{"formula": "MnCr2S4", "sg": "C2/m", "case": "at 300 K", "xc": "r2SCAN", "lattice thermal conductivity within one 100 nm grain (a) [W/(m K)]": 2.6, "lattice thermal conductivity within one 100 nm grain (b) [W/(m K)]": 6.6, "lattice thermal conductivity within one 100 nm grain (c) [W/(m K)]": 3.6}
{"formula": "Cu₄InMn", "sg": "F4̄3m", "case": "+3% [110] uniaxial strain, lateral dimensions fixed", "xc": "PBEsol", "lowest optical phonon at the zone centre (negative if imaginary) [cm⁻¹]": 74.16}
{"formula": "PTa", "sg": "I4₁md", "case": "uniaxially strained by -1.6% along [110]", "xc": "r2SCAN", "lowest optical phonon at the zone centre (negative if imaginary) [cm⁻¹]": 142.1}
{"formula": "CaGeN2", "sg": "I-42d", "case": "N vacancy", "xc": "r2SCAN with HSE06 band edges", "remark": "The perfect crystal gains by a distortion that a defect or a carrier set off in another calculation, so it is probably unstable at 0 K, and these numbers are for the undistorted form", "emission width at 300 K (hole capture at charge 0) [eV]": 0.56}
{"formula": "S₅Sr₆Te", "sg": "C2/m", "xc": "GW (G0W0@r2SCAN)", "calculated band gap [eV]": 3.78}
{"formula": "Ba₄SrTe₅", "sg": "R3̄m", "case": "electron transport", "xc": "HSE06 + SOC", "Seebeck coefficient at 600 K (doping 1e+18 per cm³) [μV/K]": -568, "Seebeck coefficient at 600 K (doping 1e+19 per cm³) [μV/K]": -370, "Seebeck coefficient at 600 K (doping 1e+20 per cm³) [μV/K]": -180, "Seebeck coefficient at 600 K (doping 1e+21 per cm³) [μV/K]": -59}
{"formula": "2H-Se₂W", "sg": "P6₃/mmc", "case": "O_Se-O_Se associate", "xc": "HSE06", "net spin moment (charge 0) [μB]": 0}
{"formula": "As₂O₅", "sg": "P4₁2₁2", "case": "(101) surface plane, As-terminated, with O and O beneath", "xc": "r2SCAN", "outer atoms move out from slab middle (As) [Å]": -0.04}
{"formula": "Se₄SiTl₂Zn", "sg": "I4̄2m", "case": "(100) surface plane", "xc": "r2SCAN", "surface energy [J/m2]": 0.20}
{"formula": "KO₃Ta", "sg": "R3̄", "expt.": "KO3Ta (Pm-3m): refractive index 2.14 (single crystal, long-wavelength electronic limit n_inf, extrapolated)", "xc": "HSE06+BSE", "binding energy of the lowest direct exciton [eV]": 1.646, "energy of the lowest bright exciton [eV]": 4.646, "refractive index at 589 nm with excitons": 1.950}
{"formula": "InPd₂Sr", "sg": "P6₃/mmc", "case": "uniaxially strained by -1% along [112̄0]", "xc": "PET-OMat-S (machine-learned potential)", "volume [Å³/atom]": 24.1}
{"formula": "InIrNiSc", "sg": "F4̄3m", "xc": "optPBE-vdW", "bulk modulus [GPa]": 142}